According to HSE06+D3, HfNCl (space group R-3m) has a conventional cell volume (hexagonal axes, 18 atoms) of 296.6 Å³.

According to r2SCAN+rVV10, HfTi3Rh4As4 (space group P-43m) has a unit-cell volume (12 atoms) of 204.2 Å³.

At the r2SCAN-L level, hexagonal ScNi₃B₂ (space group P6/mmm) shows a unit cell volume (Z = 1) of 62.53 Å³ and a volume per atom of 10.42 Å³.

According to DFT-r2SCAN, Ca6MgPd2 (space group Immm) has a conventional cell volume of 1100 Å³ and a number of formula units Z of 4.

According to DFT-r2SCAN, orthorhombic SrCuZnF₇ (space group Pnma) has a cell volume of 499.6 Å³, a number of atoms in the cell of 40 and a volume per atom of 12.49 Å³.

According to r2SCAN+rVV10, rhombohedral YNiCuZn (space group R3m) has a unit cell volume (hexagonal axes, Z = 3) of 199.6 Å³.

At the DFT (LDA) level, cubic Mg₃SnO (space group Pm3̄m) shows a volume of the conventional unit cell of 79.01 Å³ and a number of formula units Z of 1.

According to optB88-vdW, MgNiP (space group P-6m2) has a unit cell volume of 45.15 Å³, a number of formula units Z of 1 and a volume per atom of 15.05 Å³.

At the vdW-DF-cx level, L12 PdCu₃ (space group Pm3̄m) shows a unit cell volume (Z = 1) of 49.18 Å³ and a volume per atom of 12.29 Å³.

According to DFT-PBEsol, rhombohedral PbHg₆Te₇ (space group R3m) has a unit cell volume (hexagonal axes) of 1517 Å³, a number of atoms in the cell of 42 and a volume per atom of 36.12 Å³.

At the DFT-r2SCAN level, γ-Mg₁₇Al₁₂ shows a unit-cell volume of 1139 Å³, a number of formula units Z of 2 and a volume per atom of 19.64 Å³.

According to DFT-r2SCAN, CaCd2As2 (space group P-3m1) has a cell volume of 121.0 Å³ and a number of formula units Z of 1.

At the PET-OMat-S (machine-learned potential) level, Zr2GeSiO8 (space group P-4m2) shows a unit cell volume of 298.8 Å³ and a number of formula units Z of 1.

According to DFT-r2SCAN, tetragonal BaAl₄ (space group I4/mmm) has a volume of the conventional unit cell of 235.5 Å³ and a number of formula units Z of 2.

According to DFT-r2SCAN, cubic HfIr₃B (space group Pm3̄m) has a unit-cell volume (Z = 1) of 70.80 Å³.

According to PET-OMat-S (machine-learned potential), monoclinic ordered ZrSn₀.₁₂₅Si₀.₃₇₅Ge₀.₅ (space group Cm) has a unit-cell volume (32 atoms) of 610.0 Å³ and a volume per atom of 19.06 Å³.

At the DFT-r2SCAN level, cubic Ta₃MoC₄ (space group Pm3̄m) shows a volume of the conventional unit cell (8 atoms) of 87.44 Å³.

According to DFT-PBEsol, Ca5Mg4Al (space group P4/mmm) has a volume of the unit cell (Z = 1) of 290.2 Å³.

At the DFT-r2SCAN level, Rb2PdC2 (space group P-3m1) shows a conventional cell volume (Z = 1) of 132.6 Å³.

According to DFT-PBEsol, trigonal Ru₂Mo (space group P3̄m1) has a unit cell volume of 42.83 Å³ and a number of formula units Z of 1.

According to DFT-r2SCAN, orthorhombic Ca₄Zn₃ (space group Fmmm) has a unit-cell volume (Z = 4) of 774.3 Å³ and a volume per atom of 27.65 Å³.

According to DFT-PBEsol, tetragonal Cs₂SnBrI₃ (space group I4mm) has a conventional cell volume of 693.3 Å³ and a number of formula units Z of 2.

At the DFT-r2SCAN level, monoclinic Mg₂Cd₃ZnSe₆ (space group P2/m) shows a cell volume of 266.0 Å³ and a number of atoms in the cell of 12.

According to rVV10, orthorhombic LiEuPSe₄ (space group Ama2) has a unit cell volume (28 atoms) of 720.4 Å³.